| compound | symmetry | theory | RI at 589 nm (6° from the c axis) | 589 nm index of refraction with vibration direction approximately normal to (100) | refractive index n_b at 589 nm |
|---|---|---|---|---|---|
| CsMn3O6 | C2 | r²SCAN+U shifted to the HSE06 gap | 1.88 | 2.18 | 2.28 |